{"formula": "CaCd", "sg": "Pnma", "xc": "DFT-LDA", "Debye characteristic temperature from elastic data [K]": 195.2}